At the r2SCAN+rVV10 level, In2SnI8 (C2/m) shows a Vzz(In) of -5.13 ×10²¹ V/m², an asymmetry parameter of the electric field gradient at In of 0.64, an absolute value of the nuclear quadrupole coupling constant of indium of 95.8 MHz, a maximum indium nuclear quadrupole resonance (NQR) frequency of 15.4 MHz, a Vzz(Sn) of 2.23 ×10²¹ V/m² and an asymmetry parameter of the electric field gradient at Sn of 0.75. According to DFT (r2SCAN), triclinic K₂F₁₃ (P-1) has a Vzz(K) of 2.58 ×10²¹ V/m², an asymmetry parameter of the electric field gradient at K of 0.92, an absolute value of the nuclear quadrupole coupling constant of potassium of 3.76 MHz and a maximum potassium nuclear quadrupole resonance (NQR) frequency of 2.13 MHz. According to DFT (r2SCAN), monoclinic GdIn₃S₆ (P2₁/m) has a Vzz(Gd) of 5.26 ×10²¹ V/m², an asymmetry parameter of the electric field gradient at Gd of 0.67, an absolute value of the nuclear quadrupole coupling constant of gadolinium of 161 MHz and a maximum gadolinium nuclear quadrupole resonance (NQR) frequency of 86.6 MHz. According to r2SCAN+U, monoclinic Ag₂Mn₂Fe(PO₄)₃ (C2) has a Vzz(Fe) of -4.37 ×10²¹ V/m² and an asymmetry parameter of the electric field gradient at Fe of 0.10. According to r2SCAN+U, monoclinic Tl₂CaFe₃F₁₂ (C2/m) has a Vzz(Tl) of -7.55 ×10²¹ V/m², an asymmetry parameter of the electric field gradient at Tl of 0.26, a Vzz(Ca) of -4.13 ×10²¹ V/m², an asymmetry parameter of the electric field gradient at Ca of 0.21, an absolute value of the nuclear quadrupole coupling constant of calcium of 4.08 MHz and a maximum calcium nuclear quadrupole resonance (NQR) frequency of 0.869 MHz. At the DFT (r2SCAN) level, rhombohedral Ca₃Sc₂(SeO₃)₆ (R-3c) shows a Vzz(Ca) of 1.62 ×10²¹ V/m², an asymmetry parameter of the electric field gradient at Ca of 0.00, an absolute value of the nuclear quadrupole coupling constant of calcium of 1.60 MHz, a maximum calcium nuclear quadrupole resonance (NQR) frequency of 0.343 MHz, a Vzz(Se) of -36.3 ×10²¹ V/m² and an asymmetry parameter of the electric field gradient at Se of 0.16. According to r2SCAN+U, trigonal TlNiInF₆ (P312) has a Vzz(Tl) of -6.00 ×10²¹ V/m², an asymmetry parameter of the electric field gradient at Tl of 0.00, a Vzz(Ni) of 0.43 ×10²¹ V/m², an asymmetry parameter of the electric field gradient at Ni of 0.00, an absolute value of the nuclear quadrupole coupling constant of nickel of 1.69 MHz and a maximum nickel nuclear quadrupole resonance (NQR) frequency of 0.847 MHz. At the r2SCAN+rVV10 level, monoclinic Cs₃RbAu₂Sb₂ (Pm) shows a Vzz(Rb) of -0.39 ×10²¹ V/m², an absolute value of the nuclear quadrupole coupling constant of rubidium of 1.25 MHz and a maximum rubidium nuclear quadrupole resonance (NQR) frequency of 0.626 MHz. According to DFT (r2SCAN), rhombohedral Sc₄Rh₂Au (R-3m) has a Vzz(Rh) of -0.83 ×10²¹ V/m² and an asymmetry parameter of the electric field gradient at Rh of 0.00. At the r2SCAN+rVV10 level, C12H12N2O2S2Zn (Fdd2) shows a Vzz(N) of -3.75 ×10²¹ V/m², an asymmetry parameter of the electric field gradient at N of 0.20, an absolute value of the nuclear quadrupole coupling constant of nitrogen of 1.85 MHz, a maximum nitrogen nuclear quadrupole resonance (NQR) frequency of 1.48 MHz, a Vzz(Zn) of -6.46 ×10²¹ V/m² and an asymmetry parameter of the electric field gradient at Zn of 0.76. At the DFT (r2SCAN) level, tetragonal LiCaAl₃N₄ (I4₁/a) shows a Vzz(Li) of 0.25 ×10²¹ V/m², an asymmetry parameter of the electric field gradient at Li of 0.48, an absolute value of the nuclear quadrupole coupling constant of lithium of 0.246 MHz, a maximum lithium nuclear quadrupole resonance (NQR) frequency of 0.128 MHz, a Vzz(Ca) of -3.66 ×10²¹ V/m² and an asymmetry parameter of the electric field gradient at Ca of 0.39. At the DFT (r2SCAN) level, orthorhombic Y₃AsS₂ (Immm) shows a Vzz(As) of -1.18 ×10²¹ V/m², an asymmetry parameter of the electric field gradient at As of 0.31, an absolute value of the nuclear quadrupole coupling constant of arsenic of 8.90 MHz, a maximum arsenic nuclear quadrupole resonance (NQR) frequency of 4.52 MHz, a Vzz(S) of 0.33 ×10²¹ V/m² and an asymmetry parameter of the electric field gradient at S of 0.82.